First-principles data

We ran r²SCAN on CaZnAs (space group C2/m) and found that its main component Vzz of the EFG tensor at Ca is -1.59 ×10²¹ V/m², its asymmetry parameter η of the Ca EFG tensor is 0.39, its Ca quadrupolar coupling constant CQ (absolute value) is 1.56 MHz, its highest nuclear quadrupole resonance frequency of calcium is 0.330 MHz, its main component Vzz of the EFG tensor at Zn is 4.47 ×10²¹ V/m² and its asymmetry parameter η of the Zn EFG tensor is 0.98.
When monoclinic Ba₅N₆Si₂ (space group C2/c, no. 15) is calculated with r²SCAN, the main component Vzz of the EFG tensor at Si is 3.05 ×10²¹ V/m² and the asymmetry parameter η of the Si EFG tensor is 0.53.
We ran r²SCAN on tetragonal Ge₂Pd₇Sc (space group I4/mmm, no. 139) and found that its main component Vzz of the EFG tensor at Sc is -0.59 ×10²¹ V/m², its asymmetry parameter η of the Sc EFG tensor is 0.00, its Sc quadrupolar coupling constant CQ (absolute value) is 3.14 MHz, its highest nuclear quadrupole resonance frequency of scandium is 0.672 MHz, its main component Vzz of the EFG tensor at Ge is -1.28 ×10²¹ V/m² and its asymmetry parameter η of the Ge EFG tensor is 0.00.
We ran r²SCAN on tetragonal Ir₃La₂RhSi₄ (space group P-4m2, no. 115) and found that its main component Vzz of the EFG tensor at La is 6.05 ×10²¹ V/m², its asymmetry parameter η of the La EFG tensor is 0.24, its La quadrupolar coupling constant CQ (absolute value) is 30.2 MHz, its highest nuclear quadrupole resonance frequency of lanthanum is 6.43 MHz and its asymmetry parameter η of the Rh EFG tensor is 0.00.
When hexagonal Ge₃SrV (space group P6₃/mmc, no. 194) is calculated with r²SCAN, the main component Vzz of the EFG tensor at Sr is 1.08 ×10²¹ V/m², the asymmetry parameter η of the Sr EFG tensor is 0.10, the Sr quadrupolar coupling constant CQ (absolute value) is 7.95 MHz, the highest nuclear quadrupole resonance frequency of strontium is 1.32 MHz, the main component Vzz of the EFG tensor at V is -2.27 ×10²¹ V/m² and the asymmetry parameter η of the V EFG tensor is 0.07.
We ran r²SCAN on orthorhombic AlP₁₄Sn (space group Pnma, no. 62) and found that its main component Vzz of the EFG tensor at Al is 0.88 ×10²¹ V/m², its asymmetry parameter η of the Al EFG tensor is 0.95, its Al quadrupolar coupling constant CQ (absolute value) is 3.10 MHz, its highest nuclear quadrupole resonance frequency of aluminum is 0.828 MHz, its main component Vzz of the EFG tensor at Sn is -17.4 ×10²¹ V/m² and its asymmetry parameter η of the Sn EFG tensor is 0.25.
When monoclinic CoIrY₄ (space group C2/c, no. 15) is calculated with r²SCAN, the main component Vzz of the EFG tensor at Co is -1.48 ×10²¹ V/m², the asymmetry parameter η of the Co EFG tensor is 0.24, the Co quadrupolar coupling constant CQ (absolute value) is 15.0 MHz and the highest nuclear quadrupole resonance frequency of cobalt is 3.19 MHz.
When hexagonal CuGeTb (space group P6₃mc, no. 186) is calculated with r²SCAN, the main component Vzz of the EFG tensor at Cu is 6.79 ×10²¹ V/m², the asymmetry parameter η of the Cu EFG tensor is 0.00, the Cu quadrupolar coupling constant CQ (absolute value) is 36.1 MHz, the highest nuclear quadrupole resonance frequency of copper is 18.1 MHz, the main component Vzz of the EFG tensor at Ge is 1.09 ×10²¹ V/m² and the asymmetry parameter η of the Ge EFG tensor is 0.00.
We ran r²SCAN on monoclinic F₄LiPd (space group P2₁/c, no. 14) and found that its main component Vzz of the EFG tensor at Li is 0.027 ×10²¹ V/m², its asymmetry parameter η of the Li EFG tensor is 0.19, its Li quadrupolar coupling constant CQ (absolute value) is 0.026 MHz and its highest nuclear quadrupole resonance frequency of lithium is 0.013 MHz.
We ran r²SCAN on tetragonal Ca₄GaMg₃ (space group P4/mmm, no. 123) and found that its main component Vzz of the EFG tensor at Ga is -1.79 ×10²¹ V/m², its asymmetry parameter η of the Ga EFG tensor is 0.00, its Ga quadrupolar coupling constant CQ (absolute value) is 7.40 MHz and its highest nuclear quadrupole resonance frequency of gallium is 3.70 MHz.
We ran r²SCAN on YSc4Mg2 (space group Cmmm) and found that its main component Vzz of the EFG tensor at Y is 4.86 ×10²¹ V/m², its asymmetry parameter η of the Y EFG tensor is 0.40, its main component Vzz of the EFG tensor at Mg is 1.56 ×10²¹ V/m², its asymmetry parameter η of the Mg EFG tensor is 0.22, its Mg quadrupolar coupling constant CQ (absolute value) is 7.50 MHz and its highest nuclear quadrupole resonance frequency of magnesium is 2.23 MHz.
When tetragonal C₄GdMo₄ (space group I4/m, no. 87) is calculated with r²SCAN, the main component Vzz of the EFG tensor at Gd is 5.97 ×10²¹ V/m², the asymmetry parameter η of the Gd EFG tensor is 0.01, the Gd quadrupolar coupling constant CQ (absolute value) is 183 MHz, the highest nuclear quadrupole resonance frequency of gadolinium is 91.7 MHz, the main component Vzz of the EFG tensor at Mo is -6.58 ×10²¹ V/m² and the asymmetry parameter η of the Mo EFG tensor is 0.64.
We ran r²SCAN on monoclinic K₃S₆ScZr₂ (space group C2/m, no. 12) and found that its main component Vzz of the EFG tensor at Sc is -0.51 ×10²¹ V/m², its asymmetry parameter η of the Sc EFG tensor is 0.04, its Sc quadrupolar coupling constant CQ (absolute value) is 2.73 MHz, its highest nuclear quadrupole resonance frequency of scandium is 0.584 MHz, its main component Vzz of the EFG tensor at Zr is -1.03 ×10²¹ V/m² and its asymmetry parameter η of the Zr EFG tensor is 0.02.
When monoclinic Cs₂Mg₂SeTe₂ (space group C2/m, no. 12) is calculated with r²SCAN+rVV10, the main component Vzz of the EFG tensor at Cs is 5.94 ×10²¹ V/m², the asymmetry parameter η of the Cs EFG tensor is 0.67, the Cs quadrupolar coupling constant CQ (absolute value) is 0.492 MHz, the highest nuclear quadrupole resonance frequency of cesium is 0.101 MHz, the main component Vzz of the EFG tensor at Mg is -0.89 ×10²¹ V/m² and the asymmetry parameter η of the Mg EFG tensor is 0.40.
We ran r²SCAN on Ti3NiPt2Ga2Al (space group Amm2) and found that its main component Vzz of the EFG tensor at Ni is 0.71 ×10²¹ V/m², its Ni quadrupolar coupling constant CQ (absolute value) is 2.79 MHz, its highest nuclear quadrupole resonance frequency of nickel is 1.41 MHz, its main component Vzz of the EFG tensor at Ga is 4.40 ×10²¹ V/m² and its asymmetry parameter η of the Ga EFG tensor is 0.46.
We ran r²SCAN on orthorhombic S₅SnTb₂ (space group Pbam, no. 55) and found that its main component Vzz of the EFG tensor at Sn is 3.13 ×10²¹ V/m² and its asymmetry parameter η of the Sn EFG tensor is 0.68.
We ran r²SCAN on cubic Mg₆O₈Pd (space group Fm-3m, no. 225) and found that its main component Vzz of the EFG tensor at Mg is 0.34 ×10²¹ V/m², its asymmetry parameter η of the Mg EFG tensor is 0.12, its Mg quadrupolar coupling constant CQ (absolute value) is 1.65 MHz, its highest nuclear quadrupole resonance frequency of magnesium is 0.494 MHz and its main component Vzz of the EFG tensor at Pd is 0.00 ×10²¹ V/m².
We ran r²SCAN on monoclinic AgInO₈W₂ (space group P2/c, no. 13) and found that its main component Vzz of the EFG tensor at W is 15.0 ×10²¹ V/m² and its asymmetry parameter η of the W EFG tensor is 0.86.
When rhombohedral AtNaNi₂O₆ (space group R3, no. 146) is calculated with r²SCAN+U, the main component Vzz of the EFG tensor at Na is 0.70 ×10²¹ V/m², the asymmetry parameter η of the Na EFG tensor is 0.00, the Na quadrupolar coupling constant CQ (absolute value) is 1.76 MHz, the highest nuclear quadrupole resonance frequency of sodium is 0.882 MHz, the main component Vzz of the EFG tensor at At is -0.68 ×10²¹ V/m² and the asymmetry parameter η of the At EFG tensor is 0.00.
We ran r²SCAN on Ni2RuSe4 (space group P-1) and found that its main component Vzz of the EFG tensor at Ni is -4.59 ×10²¹ V/m², its asymmetry parameter η of the Ni EFG tensor is 0.69, its Ni quadrupolar coupling constant CQ (absolute value) is 18.0 MHz, its highest nuclear quadrupole resonance frequency of nickel is 9.69 MHz, its main component Vzz of the EFG tensor at Ru is 5.95 ×10²¹ V/m² and its asymmetry parameter η of the Ru EFG tensor is 0.94.
We ran r²SCAN+rVV10 on KAuCl3 (space group P21/c) and found that its main component Vzz of the EFG tensor at K is -0.39 ×10²¹ V/m², its asymmetry parameter η of the K EFG tensor is 0.74, its K quadrupolar coupling constant CQ (absolute value) is 0.568 MHz and its highest nuclear quadrupole resonance frequency of potassium is 0.309 MHz.
When tetragonal AuRh₄Sb₃Sr₂ (space group P-4m2, no. 115) is calculated with r²SCAN, the main component Vzz of the EFG tensor at Sr is 0.85 ×10²¹ V/m², the asymmetry parameter η of the Sr EFG tensor is 0.70, the Sr quadrupolar coupling constant CQ (absolute value) is 6.29 MHz and the highest nuclear quadrupole resonance frequency of strontium is 1.01 MHz.
When tetragonal B₂Co₅MgY₂ (space group P4/mbm, no. 127) is calculated with r²SCAN, the main component Vzz of the EFG tensor at Y is 14.4 ×10²¹ V/m², the asymmetry parameter η of the Y EFG tensor is 0.37, the main component Vzz of the EFG tensor at Mg is 0.36 ×10²¹ V/m², the asymmetry parameter η of the Mg EFG tensor is 0.32, the Mg quadrupolar coupling constant CQ (absolute value) is 1.73 MHz and the highest nuclear quadrupole resonance frequency of magnesium is 0.510 MHz.
We ran r²SCAN on tetragonal Ba₃O₅Rh (space group P4/mbm, no. 127) and found that its main component Vzz of the EFG tensor at Rh is 12.3 ×10²¹ V/m² and its asymmetry parameter η of the Rh EFG tensor is 0.11.